{"formula": "Zr₄C₂SbP", "sg": "P-6m2", "xc": "r²SCAN", "bulk modulus B [GPa]": 157}
{"formula": "Ba₃TeO₆", "sg": "P2₁/c", "xc": "r²SCAN", "calculated VBM–CBM gap [eV]": 4.09}
{"formula": "K2HfTaO6", "sg": "P4/mmm", "xc": "LDA (VWN)", "average DOS within approximately ±0.2 eV of the Fermi level [states/eV per atom]": 0.562}
{"formula": "YP₃O₉", "sg": "P2₁/m", "case": "(10-1) slab, terminated by 2 O, with 2 O (out of P₂O₂), O, 2 P (out of P₂O₂), PO, 2 O and 2 O beneath", "xc": "r²SCAN", "occupied surface-state level above the bulk VBM [eV]": 2.17, "lowest empty surface level below the bottom of the conduction band [eV]": 1.66, "mean tensile surface stress (τ11 + τ22)/2 [N/m]": 0.1}
{"formula": "Sr₃MoO₆", "sg": "P2₁/c", "case": "(001) slab, O-terminated, with O and SrMo beneath, from the bulk band edges", "xc": "r²SCAN", "surface IP [eV]": 5.54}
{"formula": "Ag₃InS₃", "sg": "P2₁/c", "xc": "r²SCAN", "mean atoms-in-molecules (AIM) basin volume for Ag [Å³]": 20.0, "mean atoms-in-molecules (AIM) basin volume for In [Å³]": 18.2, "mean atoms-in-molecules (AIM) basin volume for S [Å³]": 25.0}
{"formula": "SrPdGa₁₁", "sg": "C2/m", "xc": "r²SCAN", "E_form [eV/atom]": -0.17}
{"formula": "Ta₅Ga₃", "sg": "I4/mcm", "xc": "r²SCAN", "Fermi-level DOS including spin-orbit effects [per eV per atom]": 0.56}
{"formula": "ZnSnAs₂ (100) (I-42d)/CdSnAs₂ (100) (I-42d) stack, coincidence cell 2", "xc": "r2SCAN+rVV10", "separation work [J m⁻²]": 1.74, "distance between the closest film and substrate atoms [Å]": 2.48}
{"formula": "HfRu₅Ga₄", "sg": "P4/mmm", "xc": "r²SCAN", "ε″ (interband, 0.5 eV)": 54, "ε″ (interband, 0.75 eV)": 22, "ε″ (interband, 1 eV)": 12, "ε″ (interband, 1.25 eV)": 6.5, "ε″ (interband, 1.5 eV)": 6.1, "ε″ (interband, 2 eV)": 10}
{"formula": "Hf₄GaSn", "sg": "P4/mcc", "case": "1/1 superlattice", "xc": "r²SCAN", "remark": "doubtful: the k-mesh, or the interpolation on it, may be too coarse", "index of refraction at 193 nm": 2.348}
{"formula": "CoNi", "sg": "Pmmn", "xc": "r²SCAN", "bulk resistivity times mean free path along the axis where the product is largest [×10⁻¹⁶ Ω m²]": 9.83, "spin polarization of the current [%]": 80}
{"formula": "Cu₂RuO₆", "sg": "Pbcn", "xc": "r²SCAN", "calculated VBM–CBM gap [eV]": 0.00}
{"formula": "PrScPt₂Zn", "sg": "F222", "xc": "GGA-PBEsol", "average DOS within approximately ±0.4 eV of the Fermi level [states/eV per atom]": 1.776, "spin polarization ratio near the Fermi energy [%]": 64.88, "maximum atom-resolved spin moment [μB]": 2.011}
{"formula": "Ba₃CoTa₂O₉", "sg": "P-3m1", "xc": "r2SCAN+U", "E above hull [meV per atom]": 0.0, "mass density [g/cm³]": 7.87, "formation enthalpy with spin-orbit coupling [eV/atom]": -3.149}
{"formula": "CaLaFeO₄", "sg": "P4/nmm", "xc": "HSE", "cell volume per atom [Å3/atom]": 13.0}
{"formula": "SrCaMnRuO₆", "sg": "P2₁", "xc": "r2SCAN+U", "Ca NQCC (absolute value) [MHz]": 1.87, "highest nuclear quadrupole resonance frequency of calcium [MHz]": 0.396, "EFG Vzz (Mn) [×10²¹ V/m²]": 3.32, "electric field gradient asymmetry η at the manganese nucleus": 0.06, "Mn NQCC (absolute value) [MHz]": 26.5, "highest nuclear quadrupole resonance frequency of manganese [MHz]": 7.95}
{"formula": "Zr₃AgO", "sg": "Pm-3m", "xc": "r²SCAN", "reflectance at a wavelength of 450 nm [%]": 56, "reflectance at a wavelength of 550 nm [%]": 55, "reflectance at a wavelength of 633 nm [%]": 52, "reflectance at a wavelength of 650 nm [%]": 52}
{"formula": "Hf₂SnB", "sg": "P6₃/mmc", "xc": "r²SCAN", "Hf 5d partial density of states at the Fermi level per eV per Hf atom": 0.37, "Sn 5s partial density of states at the Fermi level per eV per Sn atom": 0.018, "Sn 5p partial density of states at the Fermi level per eV per Sn atom": 0.15, "B 2p partial density of states at the Fermi level per eV per B atom": 0.049}
{"formula": "Ta₅Ge₃", "sg": "I4/mcm", "xc": "r²SCAN", "vibrational free energy F_vib at T = 50 K [meV per atom]": 31, "vibrational free energy F_vib at T = 100 K [meV per atom]": 27, "vibrational free energy F_vib at T = 200 K [meV per atom]": 9, "vibrational free energy F_vib at T = 298 K [meV per atom]": -21, "vibrational free energy F_vib at T = 600 K [meV per atom]": -154, "vibrational free energy F_vib at T = 1000 K [meV per atom]": -390}
{"formula": "filled skutterudite YFe₄P₁₂", "case": "(110) slab, P-terminated, with 2 P beneath and, on the other side, terminated by 2 P, with Fe₂P₂ beneath", "xc": "r²SCAN", "surface energy γ̄ (mean of top and bottom surfaces) [J m⁻²]": 1.64, "mean tensile surface stress averaged over in-plane directions [N/m]": -0.3}
{"formula": "K3DyBi2Se6", "sg": "C2/m", "xc": "r2SCAN+rVV10", "remark": "4f levels left out", "E above hull [meV per atom]": 0.0, "mass density [g/cm³]": 5.50, "formation enthalpy with spin-orbit coupling [eV/atom]": -1.259}
{"formula": "BaSrBiMgO6", "sg": "F-43m", "xc": "r²SCAN", "calculated VBM–CBM gap [eV]": 0.00}
{"formula": "ScPt₂Zn", "sg": "I4/mmm", "xc": "GGA-PBEsol", "E_form [eV/atom]": -0.98}